Calculated properties

Zn5S3Te2 in C2, no. 5 | HSE06 | unit cell volume 464.6 Å³ | number of formula units Z 2
Nb5Mo3C4 in Cm | SG4 | conventional cell volume 316.3 Å³ | number of formula units Z 2 | volume per atom 13.18 Å³
cesium tetrathioarsenate in I-43m, no. 217 | AM05 | unit cell volume 610.5 Å³ | number of formula units Z 2
lutetium oxyselenide in P6_3/mmc, no. 194 | r²SCAN | unit cell volume (Z = 2) 162.1 Å³ | volume per atom 16.21 Å³
Cd2PI in R3m, no. 160 | PET-OMat-S+D3(BJ) (machine-learned potential) | unit cell volume (hexagonal axes, Z = 3) 374.4 Å³
Cd2Zn2Se3Te in R3m, no. 160 | PET-OMAD-S (machine-learned potential) | volume of the conventional unit cell (hexagonal axes) 639.7 Å³ | number of atoms in the cell 24
Mg2GaTaO6 in R3 | r²SCAN | unit cell volume (hexagonal axes) 315.9 Å³ | number of formula units Z 3
Zr2ZnGa7 intermetallic in Pmmm, no. 47 | PBE | unit cell volume (Z = 1) 179.3 Å³ | volume per atom 17.93 Å³